Task: estimate the HSE06+D3 result for TiGeTe4 [No. 36].
Answer: cell volume (24 atoms) 614.2 Å³

Task: estimate the r2SCAN+D3(BJ)-ATM+SOC result for TiHf2Se4Te2 [No. 156].
Answer: unit cell volume (9 atoms) 236.1 Å³ and volume per atom 26.24 Å³

Task: estimate the PET-MAD-S 1.6 (machine-learned potential) result for PbAg4P10 [No. 160].
Answer: unit-cell volume (hexagonal axes, 45 atoms) 963.1 Å³

Q: What does GGA-PBEsol give for Cd2BeO3 [No. 44]?
A: The unit cell volume (12 atoms) is 147.6 Å³.

Q: What does GGA-PBEsol give for NbAlCo2 [I-4m2]?
A: The cell volume V is 101.8 Å³ and the number of atoms in the cell is 8.

Q: What does LDA give for delafossite CuScO2 [No. 166]?
A: The unit cell volume (hexagonal axes) is 145.6 Å³ and the number of atoms in the cell is 12.

Q: What does r2SCAN+rVV10 give for PbCuAgSiTe4 [No. 82]?
A: The unit cell volume is 493.7 Å³ and the number of atoms in the cell is 16.

Q: What does r²SCAN give for Be2ZrGe2 [No. 164]?
A: The cell volume is 78.45 Å³ and the number of formula units Z is 1.

Q: What does r²SCAN give for VHfGe [No. 139]?
A: The conventional cell volume (Z = 4) is 199.4 Å³ and the volume per atom is 16.62 Å³.

Task: estimate the WC result for TiZr2Mg [No. 123].
Answer: conventional cell volume 83.48 Å³ and number of formula units Z 1

Task: estimate the rigid-ion Morse (force field) result for BaTiO3 [C2221] (remark: doubtful).
Answer: cell volume (60 atoms) 798.6 Å³

Task: estimate the GGA-PBE result for FeLiPO4 [No. 82].
Answer: conventional cell volume 173.4 Å³, number of formula units Z 2 and volume per atom 12.39 Å³

Q: What does r²SCAN give for VZr2ScN4 [No. 65]?
A: The unit-cell volume is 180.5 Å³ and the number of atoms in the cell is 16.

Q: What does r²SCAN give for Ga2ZnLa2 [No. 12]?
A: The volume of the unit cell (Z = 4) is 492.8 Å³.

Task: estimate the GGA-PBEsol result for Mn2Ni2Al7 [C2/m].
Answer: unit cell volume 292.3 Å³ and number of atoms in the cell 22

Q: What does CHGNet 0.3.0+D3(BJ) (machine-learned potential) give for MoW3Se8 [No. 44]?
A: The volume of the unit cell is 479.1 Å³ and the number of formula units Z is 2.